Yb5Si3O12S (space group P63/m) by r2SCAN => resistivity × MFP, worst axis 328 ×10⁻¹⁶ Ω m², current spin polarisation P 86 %
ScHfCu₆ (space group Pmm2) by r2SCAN => resistivity × MFP, worst axis 17.5 ×10⁻¹⁶ Ω m²
Mg2ZnGa2 (space group Amm2) by r2SCAN => resistivity × MFP, worst axis 10.7 ×10⁻¹⁶ Ω m²
Nb4InB2S (space group P-6m2) by r2SCAN => resistivity × MFP, worst axis 23.1 ×10⁻¹⁶ Ω m²